Simulation summary

beta-Cu2P2O7; MACE-MPA-0 (machine-learned potential); volume of the conventional unit cell (22 atoms) 260.7 Å³
NaBC7 in Pm; r2SCAN; volume of the conventional unit cell 303.2 Å³; number of formula units Z 3
NbMo in Cmmm; PBEsol; volume of the conventional unit cell 64.96 Å³; number of formula units Z 2; volume per atom 16.24 Å³
Ba2YGaTe5 in Cmc21; B3LYP; volume of the conventional unit cell 1389 Å³; number of formula units Z 4